First-principles data

- thortveitite-type indium pyrosilicate, N substitutional on O (N(O)), Wyckoff position 8j (0.23, 0.16, 0.22): r2SCAN with HSE06 band edges (remark: further charges may be stable) spectral width of the emission at room temperature (h⁺ capture, initial q = -1) 0.71 eV
- GeIrSe [No. 4], Br substitutional on Se (Br(Se)), Wyckoff position 2a (0.34, 0.26, 0.94): r2SCAN with HSE06 band edges spectral width of the emission at room temperature (h⁺ capture, initial q = 0) 0.24 eV